DFT results

Be<sub>3</sub>Ni<sub>20</sub>B<sub>6</sub> (space group Fm-3m), element: Be by PBEsol, harmonic → ratio of upper to lower edge frequency of the lowest phonon band gap (PBEsol, 1 if no gap) 1.03, zero-point vibrational energy calculated with PBEsol 55.2 meV atom⁻¹, phonon entropy at 298 K calculated with the PBEsol functional 626 J/(mol K), constant-volume heat capacity at 298 K (PBEsol, harmonic approximation) 600 J/(mol K), normalized first moment of the Be partial phonon DOS (PBEsol) 293 cm-1, single-axis r.m.s. vibration amplitude of beryllium at 298 K calculated with the PBEsol functional 0.124 angstrom